Ba4PbTeBr2 [P2/m, No. 10] by r2SCAN+rVV10 => convex hull distance ΔE_hull 53 meV per atom, E_coh per atom 3.90 eV/atom, density of states at the Fermi level 0.22 per eV per atom, bare Sommerfeld coefficient 4.08 mJ/(mol K²), mass per unit volume 5.22 g/cm^3, formation energy per atom including spin-orbit coupling -1.724 eV/atom
Y3Zn2Ga4 [C2/m, No. 12] by DFT-r2SCAN => convex hull distance ΔE_hull 24 meV per atom, E_coh per atom 3.65 eV/atom, density of states at the Fermi level 0.46 per eV per atom, bare Sommerfeld coefficient 9.81 mJ/(mol K²), mass per unit volume 6.17 g/cm^3